First-principles data

1. monoclinic Ir7ScCa2P3 in Cm: r2SCAN meta-GGA states at the Fermi level 0.53 per eV per atom
2. tetragonal Pd2RhNb in I4/mmm: r2SCAN meta-GGA states at the Fermi level 0.46 per eV per atom
3. tetragonal InAu2Ca5 in I4/mcm: r2SCAN meta-GGA states at the Fermi level 0.54 per eV per atom
4. Y2MgIn9 in P4/mmm: r2SCAN meta-GGA states at the Fermi level 0.43 per eV per atom
5. tetragonal Co2KS2 in I4/mmm: r2SCAN meta-GGA states at the Fermi level 0.37 per eV per atom
6. tetragonal Sn2GaY in P4/mmm: r2SCAN meta-GGA states at the Fermi level 0.35 per eV per atom
7. monoclinic PdFe2Zr8 in C2/m: r2SCAN meta-GGA states at the Fermi level 0.81 per eV per atom
8. rhombohedral AuRh4Ti3 in R-3m: r2SCAN meta-GGA states at the Fermi level 0.61 per eV per atom
9. orthorhombic UPtCsSe3 in Cmcm: r2SCAN+rVV10 states at the Fermi level 0.41 per eV per atom
10. monoclinic RuCa2Si2 in C2/m: r2SCAN meta-GGA states at the Fermi level 0.46 per eV per atom
11. monoclinic TaY5N6 in C2/m: r2SCAN meta-GGA states at the Fermi level 0.19 per eV per atom
12. monoclinic Al5Ga5Ag2 in C2/m: r2SCAN meta-GGA states at the Fermi level 0.35 per eV per atom
13. tetragonal Ag3MnSc4 in P4/mmm: r2SCAN meta-GGA states at the Fermi level 0.86 per eV per atom
14. tetragonal ZnAgCa6 in I4/mmm: r2SCAN meta-GGA states at the Fermi level 0.97 per eV per atom
15. tetragonal PdCo2Hf3 in P4/mmm: r2SCAN meta-GGA states at the Fermi level 0.61 per eV per atom
16. rhombohedral Sn2Ag2Ca2Ba in R-3m: r2SCAN meta-GGA states at the Fermi level 0.11 per eV per atom
17. triclinic PdNi8P2 in P-1: r2SCAN meta-GGA states at the Fermi level 0.86 per eV per atom
18. tetragonal SnInRu in P4/nmm: r2SCAN meta-GGA states at the Fermi level 0.29 per eV per atom
19. tetragonal Al3NbTi4 in P4/mmm: r2SCAN meta-GGA states at the Fermi level 0.45 per eV per atom
20. MnCoGe in Ima2: r2SCAN meta-GGA states at the Fermi level 0.29 per eV per atom
21. Ca2YNi4Ga2 in C2/m: r2SCAN meta-GGA states at the Fermi level 0.62 per eV per atom
22. Ba2Sr3LaTe6 in C2/m: r2SCAN+rVV10 states at the Fermi level 0.26 per eV per atom
23. tetragonal AuPd5Sb in P4/mmm: r2SCAN meta-GGA states at the Fermi level 0.43 per eV per atom
24. monoclinic Bi2La6SbSe3 in C2/m: r2SCAN+rVV10 states at the Fermi level 0.46 per eV per atom